According to r2SCAN meta-GGA, Cr1 Ni1 Pt3 (No. 63) has a convex hull distance ΔE_hull of 26 meV/atom, a cohesive energy of 5.31 eV per atom, a Fermi-level density of states of 0.86 per eV per atom, a bare linear specific-heat coefficient γb of 10.15 mJ/(mol K²), a mass per unit volume of 16.51 g/cm3 and a formation enthalpy with spin-orbit coupling of -0.260 eV per atom.
According to r2SCAN meta-GGA, Fe2 Zn3 (No. 139) has a convex hull distance ΔE_hull of 16 meV/atom, a cohesive energy of 2.76 eV per atom, a Fermi-level density of states of 0.39 per eV per atom, a bare linear specific-heat coefficient γb of 4.65 mJ/(mol K²) and a mass per unit volume of 7.96 g/cm3.
According to r2SCAN meta-GGA, Fe1 Mg1 Rh14 (No. 123) has a convex hull distance ΔE_hull of 30 meV/atom, a cohesive energy of 5.24 eV per atom, a Fermi-level density of states of 1.05 per eV per atom, a bare linear specific-heat coefficient γb of 39.5 mJ/(mol K²) and a mass per unit volume of 11.46 g/cm3.
At the r2SCAN meta-GGA level, In1 Rh3 Se2 Sn1 (No. 166) shows a convex hull distance ΔE_hull of 27 meV/atom, a cohesive energy of 4.36 eV per atom, a Fermi-level density of states of 0.20 per eV per atom, a bare linear specific-heat coefficient γb of 3.36 mJ/(mol K²), a mass per unit volume of 8.86 g/cm3 and a formation enthalpy with spin-orbit coupling of -0.490 eV per atom.
According to r2SCAN meta-GGA, Fe3 Ge1 (No. 221) has a convex hull distance ΔE_hull of 0.0 meV/atom, a cohesive energy of 4.54 eV per atom, a Fermi-level density of states of 0.35 per eV per atom, a bare linear specific-heat coefficient γb of 3.28 mJ/(mol K²) and a mass per unit volume of 8.11 g/cm3.
According to r2SCAN meta-GGA, CaPdPt3B (P6/mmm) has a convex hull distance ΔE_hull of 0.0 meV/atom, a cohesive energy of 5.62 eV per atom, a Fermi-level density of states of 0.40 per eV per atom, a bare linear specific-heat coefficient γb of 5.70 mJ/(mol K²), a mass per unit volume of 12.69 g/cm3 and a formation enthalpy with spin-orbit coupling of -0.695 eV per atom.
At the r2SCAN meta-GGA level, Ir1 Mo1 Ni1 (No. 44) shows a convex hull distance ΔE_hull of 37 meV/atom, a cohesive energy of 6.00 eV per atom, a Fermi-level density of states of 0.70 per eV per atom, a bare linear specific-heat coefficient γb of 4.95 mJ/(mol K²), a mass per unit volume of 14.3 g/cm3 and a formation enthalpy with spin-orbit coupling of -0.193 eV per atom.
According to r2SCAN meta-GGA, Os2 U2 Zn1 (No. 71) has a convex hull distance ΔE_hull of 0.0 meV/atom, a cohesive energy of 5.93 eV per atom, a Fermi-level density of states of 1.34 per eV per atom, a bare linear specific-heat coefficient γb of 15.80 mJ/(mol K²), a mass per unit volume of 16.25 g/cm3 and a formation enthalpy with spin-orbit coupling of -0.247 eV per atom.
According to r2SCAN meta-GGA, Rh2 Sn1 Zr2 (No. 127) has a convex hull distance ΔE_hull of 30 meV/atom, a cohesive energy of 5.93 eV per atom, a Fermi-level density of states of 0.45 per eV per atom, a bare linear specific-heat coefficient γb of 5.35 mJ/(mol K²), a mass per unit volume of 9.03 g/cm3 and a formation enthalpy with spin-orbit coupling of -0.819 eV per atom.
According to r2SCAN meta-GGA, As1 Y1 Zr1 (No. 129) has a convex hull distance ΔE_hull of 73 meV/atom, a cohesive energy of 5.36 eV per atom, a Fermi-level density of states of 0.53 per eV per atom, a bare linear specific-heat coefficient γb of 3.78 mJ/(mol K²) and a mass per unit volume of 6.29 g/cm3.
According to r2SCAN meta-GGA, NbMn2B4 (Immm) has a convex hull distance ΔE_hull of 0.0 meV/atom, a cohesive energy of 5.98 eV per atom, a Fermi-level density of states of 0.25 per eV per atom, a bare linear specific-heat coefficient γb of 4.20 mJ/(mol K²) and a mass per unit volume of 6.58 g/cm3.
At the r²SCAN+rVV10 level, Ag2 Br5 K2 (No. 123) shows a convex hull distance ΔE_hull of 37 meV/atom, a cohesive energy of 2.80 eV per atom, a Fermi-level density of states of 0.21 per eV per atom, a bare linear specific-heat coefficient γb of 4.50 mJ/(mol K²) and a mass per unit volume of 4.14 g/cm3.
At the r2SCAN meta-GGA level, Ca2 Ni1 Zn1 (No. 38) shows a convex hull distance ΔE_hull of 23 meV/atom, a cohesive energy of 2.74 eV per atom, a Fermi-level density of states of 0.56 per eV per atom, a bare linear specific-heat coefficient γb of 5.32 mJ/(mol K²) and a mass per unit volume of 3.55 g/cm3.
According to r2SCAN meta-GGA, Mg2Pd3Cu (P-3m1) has a convex hull distance ΔE_hull of 0.0 meV/atom, a cohesive energy of 3.83 eV per atom, a Fermi-level density of states of 0.29 per eV per atom, a bare linear specific-heat coefficient γb of 4.14 mJ/(mol K²) and a mass per unit volume of 8.16 g/cm3.
According to r2SCAN meta-GGA, Ga1 Pd8 Sn2 (No. 71) has a convex hull distance ΔE_hull of 60 meV/atom, a cohesive energy of 4.31 eV per atom, a Fermi-level density of states of 0.29 per eV per atom, a bare linear specific-heat coefficient γb of 7.6 mJ/(mol K²), a mass per unit volume of 10.75 g/cm3 and a formation enthalpy with spin-orbit coupling of -0.474 eV per atom.
At the r2SCAN meta-GGA level, Ce1 S2 Y1 (No. 166) shows a convex hull distance ΔE_hull of 0.0 meV/atom, a cohesive energy of 5.82 eV per atom, a Fermi-level density of states of 0.64 per eV per atom, a bare linear specific-heat coefficient γb of 6.04 mJ/(mol K²) and a mass per unit volume of 5.37 g/cm3.